AM05 run on ordered FeSn0.5Si1.5 in I4mm finished: calculated VBM–CBM gap = 0.0 eV
GW (G0W0 from r²SCAN) run on CaBr2·6H2O in P321 finished: calculated VBM–CBM gap = 7.1 eV
r²SCAN run on CuAg5Ga4 in C2/m finished: calculated VBM–CBM gap = 0.0 eV
r²SCAN+rVV10 run on TiCuSb in F-43m finished: calculated VBM–CBM gap = 0.0 eV
r²SCAN run on orthorhombic yttrium molybdate in Pbcn finished: calculated VBM–CBM gap = 4.4 eV [measured: Y2Mo3O12 (phase not stated): optical gap = 4.1 eV (undoped, sol-gel sample, absorbs water, optical absorption)]
r²SCAN run on V6CoGa in P-4m2 finished: calculated VBM–CBM gap = 0.0 eV
optB88-vdW run on Pb5Si10C in P3m1 finished: calculated VBM–CBM gap = 0.0 eV
r²SCANh run on EuMg2Sb2 in P-3m1 finished: calculated VBM–CBM gap = 1.0 eV